DFT results

Ta4CoNi in I422 | r²SCAN | field gradient Vzz (Ta) 9.62 ×10²¹ V/m² | field gradient's asymmetry (Ta) 0.59 | quadrupole coupling size (Ta) 737 MHz | highest NQR line (Ta) 152 MHz | field gradient Vzz (Co) 2.36 ×10²¹ V/m² | field gradient's asymmetry (Co) 0.00
CaY2Te3 in P-3m1 | r²SCAN+rVV10 | field gradient Vzz (Ca) 0.02 ×10²¹ V/m² | field gradient Vzz (Y) -0.10 ×10²¹ V/m² | field gradient's asymmetry (Y) 0.00